First-principles data

r2SCAN+rVV10 gives rhombohedral Rb2Ag3PaBr12 (rubidium silver protactinium bromide) (space group R-3m) a D(E_F) with spin-orbit interaction of 0.06 per eV per atom.
DFT (r2SCAN) predicts that tetragonal intermetallic SmRu4Sn6 (space group I-42m) has a D(E_F) with spin-orbit interaction of 0.60 per eV per atom.
DFT (r2SCAN) predicts that TiTaVIr (space group F-43m) has a D(E_F) with spin-orbit interaction of 0.64 per eV per atom and an E_coh with spin-orbit coupling of 6.36 eV per atom.
DFT (r2SCAN) predicts that monoclinic intermetallic Ba2PdPtAu6 (space group C2/m) has a D(E_F) with spin-orbit interaction of 0.26 per eV per atom.
DFT (r2SCAN) predicts that Sr2IrPdAl4 (space group Amm2) has a D(E_F) with spin-orbit interaction of 0.45 per eV per atom.
r2SCAN+rVV10 predicts that orthorhombic Y3SnTe2 (yttrium tin telluride) (space group Immm) has a D(E_F) with spin-orbit interaction of 0.31 per eV per atom.
DFT (r2SCAN) predicts that La2PtAl3 (space group R-3m) has a D(E_F) with spin-orbit interaction of 0.47 per eV per atom and an E_coh with spin-orbit coupling of 4.72 eV per atom.
DFT (r2SCAN) gives orthorhombic intermetallic Ti4AgBi (space group Cmmm) a D(E_F) with spin-orbit interaction of 0.54 per eV per atom.
DFT (r2SCAN) gives orthorhombic intermetallic HfTi2Rh5 (space group Pbam) a D(E_F) with spin-orbit interaction of 0.46 per eV per atom and an E_coh with spin-orbit coupling of 6.02 eV per atom.
r2SCAN+rVV10 predicts that orthorhombic Am3 Sb1 Te2 (space group Immm) has a D(E_F) with spin-orbit interaction of 1.73 per eV per atom.
DFT (r2SCAN) gives orthorhombic Cu2PdTe4 (copper palladium telluride) (space group Imma) a D(E_F) with spin-orbit interaction of 0.57 per eV per atom.
DFT (r2SCAN) predicts that BaCa2LaIr (space group P4/mmm) has a D(E_F) with spin-orbit interaction of 0.81 per eV per atom.
DFT (r2SCAN) predicts that tetragonal intermetallic Ni4PtAl5 (space group P4/mmm) has a D(E_F) with spin-orbit interaction of 0.40 per eV per atom and an E_coh with spin-orbit coupling of 4.86 eV per atom.
DFT (r2SCAN) gives monoclinic Cu3SnO4 (copper tin oxide) (space group Cm) a D(E_F) with spin-orbit interaction of 0.24 per eV per atom.
DFT (r2SCAN) predicts that monoclinic RaPtH3 (radium platinum hydride) (space group C2/c) has a D(E_F) with spin-orbit interaction of 0.14 per eV per atom.
DFT (r2SCAN) predicts that orthorhombic intermetallic Mg5In4Sn2 (space group Pbam) has a D(E_F) with spin-orbit interaction of 0.38 per eV per atom.